Calculated properties

At the DFT (PBEsol) level, TiAu2Cd (Fm-3m) shows a density ρ of 13.32 g/cm3, a mean nearest-neighbour distance of 2.820 Å, a unit-cell edge length a of 6.513 Å and a mean Ti-site bond distance (CN = 8) of 2.820 Å.
According to r2SCAN meta-GGA, CaBr3 (P-1) has a density ρ of 3.486 g/cm3, a mean nearest-neighbour distance of 2.763 Å, a unit-cell edge length a of 5.489 Å, a b-axis length of 6.864 Å, a unit-cell edge length c of 7.880 Å and a mean Ca-site bond distance (CN = 7) of 3.086 Å.